We ran r2SCAN+rVV10 on monoclinic SnIn$_2$Se$_4$ [C2/m] and found that its stiffness matrix element C$_{46}$ is -5.7 GPa. When SrPmAgTe3 [P21/m] is calculated with r2SCAN+rVV10, the electron band mass is 0.41 m₀. When hexagonal Cu$_2$CaGe [P6$_3$/mmc] is calculated with HSEsol, the calculated bandgap energy is 0.0 eV. When orthorhombic PtMg$_5$Y [Cmcm] is calculated with r²SCAN, the DOS at E$_F$ with SOC is 0.41 per eV per atom and the cohesion energy calculated with SO coupling is 2.97 eV atom⁻¹. We ran r2SCAN+rVV10 on Cs5S2I [I4/mcm] and found that its I quadrupolar coupling magnitude is 75.7 MHz and its highest NQR transition frequency for I is 22.7 MHz. We ran r²SCAN on hexagonal GaRhV [P$\bar{6}$2m] and found that its formation enthalpy is -0.5 eV atom⁻¹. When tetragonal Al$_2$ZnTa [P4/mmm] is calculated with HSE, the compression modulus is 136 GPa. We ran r²SCAN on tetragonal MnTcCeSi$_2$ [I$\bar{4}$m2] and found that its absorption cross section per particle volume (C$_{abs}$/V) for a small sphere immersed in water, 400 to 700 nm is 16 μm²/μm³ and its absorption cross section per particle volume (C$_{abs}$/V) for a small sphere immersed in water, 700 to 1350 nm is 4.4 μm²/μm³. When monoclinic C$_{10}$H$_8$ClN$_3$O$_4$ [P2$_1$] is calculated with HSE, the calculated smallest direct gap is 3.63 eV and the calculated electronic band gap E$_g$ with SOC included is 3.59 eV. When hexagonal Nb$_3$ZrO$_6$ [P6$_3$22] (treated as non-magnetic) is calculated with r²SCAN, the calculated density is 6.31 g/cm3, the E$_{coh}$ per atom is 6.90 eV atom⁻¹ and the D(E$_F$) is 0.474 per eV per atom. When ScRu3Ge [Pnma] is calculated with r²SCAN, the calculated bandgap energy is 0.0 eV. When monoclinic SnAu$_3$Ag [Cm] is calculated with r²SCAN, the compression modulus is 106 GPa. We ran GW (G0W0 from r2SCAN) on brannerite-type V$_2$CuO$_6$ [C2/m] and found that its renormalisation factor Z at the valence-band maximum is 0.65 and its quasi-particle pole strength at the conduction band bottom is 0.66. When RbCu2Br3 [Cmcm] is calculated with r2SCAN+rVV10 shifted to the HSE06 gap, the energy at which direct absorption first reaches 1 per micrometre is 3.61 eV, the calculated onset energy in excess of the band gap E$_g$ is 0.21 eV, the energy at which direct absorption first reaches 10 per micrometre is 4.77 eV, the α at 589 nm (direct transitions only) is 0.00 per μm and the ideal solar conversion efficiency of a 0.5 micron thick PV cell without phonon-assisted absorption is 1.0 %. When Mg2AlCr3S8 [R-3m] (at 300 K) is calculated with r²SCAN, the ω at 50% κ$_{ph}$ accumulation is 64 cm-1 and the ω at 90% κ$_{ph}$ accumulation is 176 cm-1. We ran r²SCAN on orthorhombic NbZrSb [Pnma] and found that its absorption cross section per particle volume (C$_{abs}$/V) for a small sphere immersed in water, 400 to 700 nm is 14 μm²/μm³ and its absorption cross section per particle volume (C$_{abs}$/V) for a small sphere immersed in water, 700 to 1350 nm is 5.0 μm²/μm³. We ran r²SCAN on SrNiPdIn5 [Imm2] and found that its optical reflectivity R at 450 nm is 56 %, its optical reflectivity R at 550 nm is 61 %, its optical reflectivity R at 633 nm is 62 % and its optical reflectivity R at 650 nm is 63 %. We ran r²SCAN on the (11$\bar{2}$0) surface of rhombohedral BaSiF$_6$ [R$\bar{3}$m] (14.4 Å thick film) and found that its surface formation energy is 0.3 J/m^2. When triclinic AlAgHBr$_3$ [P1] is calculated with PET-MAD-S 1.6 (machine-learned potential), the formation enthalpy is -0.8 eV atom⁻¹. When rhombohedral RuCoF$_6$ [R$\bar{3}$] is calculated with HSE, the largest absolute integrated magnetization in any Co atomic sphere is 2.64 μB and the largest absolute integrated magnetization in any Ru atomic sphere is 1.21 μB. When hexagonal Sn$_4$Co$_2$Y$_3$ [P$\bar{6}$] is calculated with HSE, the formation enthalpy is -0.5 eV atom⁻¹. When tetragonal YLa$_4$As$_5$ [I4/m] is calculated with r2SCAN+rVV10, the absorption cross section per particle volume (C$_{abs}$/V) for a small sphere immersed in water, 400 to 700 nm is 10 μm²/μm³ and the absorption cross section per particle volume (C$_{abs}$/V) for a small sphere immersed in water, 700 to 1350 nm is 4.4 μm²/μm³. When orthorhombic GaAg$_3$Ba [Imma] is calculated with r²SCAN, the electric field gradient (EFG) V$_{zz}$ at barium nuclei is 3.20 ×10²¹ V/m², the EFG asymmetry parameter η at the Ba site is 0.96, the Ba quadrupolar coupling magnitude is 18.3 MHz, the highest NQR transition frequency for Ba is 10.5 MHz, the electric field gradient (EFG) V$_{zz}$ at gallium nuclei is 4.23 ×10²¹ V/m² and the EFG asymmetry parameter η at the Ga site is 0.30. We ran r2SCAN shifted to the HSE06 gap on orthorhombic SiO$_2$ [Ama2] and found that its n(0) is 1.45, its clamped-ion dielectric permittivity ε(∞) is 2.09, its real refractive index (589 nm) is 1.45, its birefringence Δn at long wavelengths is 0.003, its birefringence at 589 nm is 0.003 and its Abbe number V$_d$ is 90. Experiment gives SiO2 (amorphous) an electronic permittivity of 2.13 (293 K, square of refractive index). Experiment gives SiO2 (quartz, P3121) a refractive index of 1.5442 (at 589 nm, 293 K) and a size of the birefringence of 0.0093 (single crystal, at 486 nm).